Simulation summary

* rhombohedral AlNa₂O₂ in R3̄m: DFT-PBEsol unit cell volume (hexagonal axes, Z = 3) 188.6 Å³, volume per atom 12.57 Å³
* tetragonal In₇Ir₂Ca in I4/mmm: r2SCAN+rVV10+SOC unit cell volume (Z = 2) 448.6 Å³, volume per atom 22.43 Å³
* rhombohedral RbBO₂ in R3̄c: DFT-r2SCAN unit cell volume (hexagonal axes) 1162 Å³, number of formula units Z 18, volume per atom 16.14 Å³
* rhombohedral Rh₃Ta in R3̄m: DFT-r2SCAN unit cell volume (hexagonal axes, Z = 3) 173.0 Å³
* monoclinic IrZr in P2₁/m: DFT-r2SCAN unit cell volume 72.44 Å³, number of atoms in the cell 4
* orthorhombic Fe₂Ti₂Zr₂As₃ in Ima2: DFT-PBEsol unit cell volume 541.4 Å³, number of formula units Z 4
* tetragonal TaAcMgRaO₆ in P4₂/mmc: DFT-r2SCAN unit cell volume (Z = 2) 272.6 Å³
* monoclinic Ni₂Th₂Te in C2/m: DFT-r2SCAN unit cell volume 244.6 Å³, number of atoms in the cell 10
* Ce3Y4O12 in P-1: DFT-r2SCAN unit cell volume 274.2 Å³, number of atoms in the cell 19
* tetragonal HgMgAcH in P4/nmm: DFT-r2SCAN unit cell volume (8 atoms) 181.0 Å³
* rhombohedral MgSiB₂O₆ in R3̄: r2SCAN+rVV10 unit cell volume (hexagonal axes, 30 atoms) 243.6 Å³
* orthorhombic VHf₃Si₄Ge₄ in C222: DFT-PBEsol unit cell volume (Z = 2) 376.8 Å³, volume per atom 15.70 Å³
* cubic perovskite NbKO₃: WC unit cell volume 63.05 Å³, number of atoms in the cell 5
* Pd2LiCd5 in Cmmm: vdW-DF3-opt1 unit cell volume (16 atoms) 280.1 Å³
* EuLuAuTe3 in P21/m: r2SCAN+rVV10 unit cell volume (12 atoms) 348.2 Å³
* tetragonal Co₂RhRu in P4/mmm: DFT-PBE unit cell volume (4 atoms) 49.16 Å³